Calculated properties

With r²SCAN+rVV10 with HSE06 band edges, we obtain for the Fm$\bar{3}$m Ar (100)/Pbcn Rh$_{2}$O$_{3}$ (100) interface a valence band offset (Ar relative to Rh$_{2}$O$_{3}$) of -6.28 eV and a conduction band offset (Ar relative to Rh$_{2}$O$_{3}$) of 1.57 eV.
Calculations on A-site-ordered perovskite Cu$_{3}$Mn$_{4}$ThO$_{12}$ with r²SCAN yield a shear modulus G of 99 GPa and an elastic modulus (E) of 260 GPa.
Calculations on Pd$_{4}$BiAs$_{3}$ (space group Imm2) with r²SCAN yield a mean atomic volume of 18.5 Å^3/atom.
Calculations on rhombohedral barium bismuthate (+1.5% biaxial strain parallel to (11$\bar{2}$0)) with GGA-PBEsol (remark: doubtful: the cells may differ in a second way, such as a distortion that only some of them made, so their differences needn't come from the stated change) yield a strain energy of 0.363 meV/atom.
With r²SCAN+rVV10, we obtain for Sr2InSnN (space group P21/m) a principal component of the electric field gradient at the indium site of 28.4 ×10²¹ V/m², a η of the EFG at In of 0.27, an In quadrupolar coupling constant C$_{Q}$ (absolute value) of 531 MHz, a highest zero-field quadrupole resonance frequency of the In nuclei of 88.0 MHz, a principal component of the electric field gradient at the tin site of -3.65 ×10²¹ V/m² and a η of the EFG at Sn of 0.48.
Calculations on erbium aluminum borate (ErAl$_{3}$(BO$_{3}$)$_{4}$) (space group R32) with r²SCAN yield a mean Bader effective charge Q$_{B}$ of Er of 2.29 e, a mean Bader effective charge Q$_{B}$ of Al of 2.61 e, a mean Bader effective charge Q$_{B}$ of B of 2.43 e and a mean Bader effective charge Q$_{B}$ of O of -1.65 e.
Calculations on a calcium vacancy (VCa) in Ca$_{3}$B$_{2}$N$_{4}$ (space group Pnnm) (crystallographic site 2a located at 0, 0, 0) with r²SCAN with HSE06 band edges (remark: further charges may be stable) yield a (1-/2-) level relative to the valence band maximum of 0.72 eV and a (1-/2-) level's depth below the conduction band minimum of 2.85 eV.
With r²SCAN, we obtain for K$_{2}$Cu$_{2}$ThS$_{4}$ (space group C2/m) a hole effective mass along b of 0.49 m_e and a m*$_{h}$,a of 4.5 m_e.
With rMS-RPBEl, we obtain for LuCu$_{2}$ (space group Fd$\bar{3}$m) a density of states within about 0.2 eV of the Fermi energy of 0.699 states/eV per atom.
With r²SCAN, we obtain for the (100) surface plane of lanthanum oxybromide (LaOBr) (space group P4/nmm) (12.3 Å thick film) a surface ionisation energy of 5.88 eV.
With r²SCAN, we obtain for Mg2PtAu (space group P4/mmm) a shortest Mg–Pt bond length of 2.73 Å and a shortest Mg–Au bond length of 2.84 Å.
Calculations on the LiBaCuTe$_{2}$ (102) surface (space group Fddd) with r²SCAN yield a specific surface energy of 0.34 J/m².